vdW-DF3-opt1 gives the (001) BiPdTe surface (P2₁3) (13.3 Å thick) a DOS near EF (about ±0.2 eV) of 0.496 states/eV per atom. r2SCAN+rVV10 predicts that P6₃/mmc strontium(0001) grown on P6₃/mmc neodymium(0001) has a work of interfacial separation of 1.26 J/m², a minimum interfacial distance of 3.66 Å and a work function difference (Sr minus Nd) of -0.529 eV. r2SCAN with spin–orbit coupling predicts that p-type carriers in ZnCaBaSb₂ (Cmc2₁) (remark: The undoped crystal's own electrons and holes change the coefficient by 10 μV/K or more up to 10¹⁸ per cm³ at 300 K, up to 10¹⁹ at 600 K and up to 10¹⁹ at 900 K, and the second set's often at heavier doping and lower temperature too. Those values, of which some even have their sign reversed, hang on the gap, and on giving electrons and holes the same relaxation time. r2SCAN usually makes a gap too narrow. HSE06 gives these bands a gap of 0.36 eV) has an absolute Seebeck coefficient S(T = 600 K) at doping level N = 1e+18 cm⁻³ of 24 μV K⁻¹, an absolute Seebeck coefficient S(T = 600 K) at doping level N = 1e+19 cm⁻³ of 239 μV K⁻¹, an absolute Seebeck coefficient S(T = 600 K) at doping level N = 1e+20 cm⁻³ of 139 μV K⁻¹ and an absolute Seebeck coefficient S(T = 600 K) at doping level N = 1e+21 cm⁻³ of 40 μV K⁻¹. r2SCAN+SOC gives Ga₃RhIr₂Zr₃ (P6̄2m) an E_f of -0.9 eV per atom.